First-principles data

compound, symmetry, system, method, remark, result, experimental value
C9H10N2O4S, P21, -, r2SCAN+rVV10, -, average electron effective mass 2.80 mₑ, -
orthorhombic InCuBaSe3, Cmcm, 300 K, r2SCAN+rVV10, -, median velocity of phonons carrying heat along the best-conducting direction 1.5 km/s; median lifetime of the phonons responsible for heat conduction along the easiest heat-flow direction 3.8 ps, -
HSO3F, P212121, -, r2SCAN+rVV10, -, bulk modulus B 14 GPa, -
hexagonal Sr3Na3SbAs2, P-62m, -, r2SCAN+rVV10, -, energy above hull (E_hull) 10 meV per atom; cohesion energy 3.06 eV per atom; ρ 3.96 g/cm³; formation energy with SOC -1.049 eV per atom, -
RuOs2, Cmcm, -, r2SCAN, -, ρ 19.26 g/cm³; energy above the convex hull of competing phases -2 meV per atom; cohesion energy 7.52 eV per atom; DOS at the Fermi level 0.64 per eV per atom, -
TmY2N3, P-3m1, -, r2SCAN, 4f levels left out, calculated band-gap energy 0.55 eV, -
monoclinic Ga3ScN4, Cm, -, r2SCAN shifted to the HSE06 gap, -, "n (λ = 589 nm, E at 30° to c) 2.37; refractive index nb at 589 nm 2.39; 589 nm refractive index along an indicatrix axis inclined at 58° to a 2.40", -
tetragonal MgScGe2, P4/mmm, -, r2SCAN, -, Mg quadrupolar coupling constant CQ (absolute value) 2.65 MHz; position of the highest-frequency peak in the magnesium NQR spectrum 0.795 MHz; principal component of the electric field gradient at the germanium site -11.8 ×10²¹ V/m²; germanium electric field gradient (EFG) asymmetry parameter 0.68; Ge quadrupolar coupling constant CQ (absolute value) 56.0 MHz; position of the highest-frequency peak in the germanium NQR spectrum 8.97 MHz, -
tetragonal MgWO4 (magnesium tungstate), I41/a, -, HSE06, doubtful, hole conductivity effective mass (directional harmonic mean) 1.704 mₑ, -
3R-tungsten disulfide, -, -, HSE06 with spin–orbit coupling, -, "Seebeck coefficient Sa of the undoped material at 900 K -150 μV K⁻¹; thermopower S (undoped, c direction, 900 K) -22 μV K⁻¹", -
monolayer MoTe2 on WSi2(110), -, -, r2SCAN+rVV10, -, ideal work of separation (unrelaxed) 0.974 J/m2; interlayer distance 2.79 angstrom; contact work function 4.32 eV, -
Ag2CrO4, Pnma, -, r2SCAN0, -, ΔHf -0.93 eV per atom, formation enthalpy -731.74 kJ/mol (298 K)
rhombohedral Cr2S3, R-3, at 300 K, r2SCAN, -, median mean free path Λ of thermal energy carriers 82 nm; median vg of heat-carrying phonons 3.3 km/s; median lifetime of heat-carrying phonons 25 ps, -
Cs2ZnCl4, Pnma, -, r2SCAN+rVV10, -, b-axis hole effective mass 0.73 mₑ; effective mass of holes in the a direction 10 mₑ; hole mass parallel to the c-axis 10 mₑ, -
rhombohedral TaHf7Mg3Na3N14, R3, -, r2SCAN, -, cell volume per atom 11.6 Å^3/atom, -
monoclinic V2GaInO8, C2/m, -, AM05, doubtful: it includes the strain energy of another functional's geometry, "energy of mixing ΔE_mix (reference states: InVO4 and GaVO4, both in space group Cmcm) -1.246 meV per atom", -
V5Ru6Ga, Cmmm, -, r2SCAN with spin–orbit coupling, -, magnetocrystalline anisotropy K 0.011 MJ/m³; magnetocrystalline anisotropy energy 0.0028 meV per magnetic atom; spin-only saturation magnetization μ₀M_s 0.22 T, -
orthorhombic PtRh4Ca2B4, Fmmm, -, r2SCAN, -, shortest Rh–B bond length 2.10 angstrom; shortest Pt–B bond length 2.17 angstrom; shortest Ca–B bond length 3.00 angstrom, -
cubic GaCuIrNb, F-43m, 193Ir Mössbauer spectroscopy, r2SCAN, -, Ir isomer shift δ (vs. Ir metal) 0.96 mm/s; nuclear quadrupole splitting of Ir 0.00 mm/s, -
tetragonal ReRb2ClF5, I4mm, -, r2SCAN, -, splitting between the top valence band and the next same-spin band 0.06 eV, -
YCo3NiSn, P2/m, -, PET-OMat-S (machine-learned potential), -, bulk modulus B 113 GPa, -
monoclinic MnCa2SrBr8, P2/m, -, r2SCAN+U+rVV10 shifted to the HSE06 gap, -, n(0) 1.80; ε_inf 3.25; refractive index at a wavelength of 589 nm 1.84; Δn(λ → ∞) 0.020; refractive-index anisotropy at 589 nm 0.021; Abbe number 33, -
orthorhombic Cu3RhSr2, Fmmm, -, r2SCAN, -, "unscreened plasma energy of the conduction electrons 3.88 eV; minimum principal-axis bare plasma energy ħω_p,min 3.32 eV; lowest plasmon frequency 7.12 eV; total solar absorptance of an opaque surface 48 %; light transmittance τv of a 10 nm layer 31 %; width of the photon-energy range with hyperbolic dispersion 0.00 eV", -
CsNb3Sn5, P6/mmm, -, r2SCAN+rVV10, -, net magnetic moment μ 0.00 Bohr magnetons per atom, -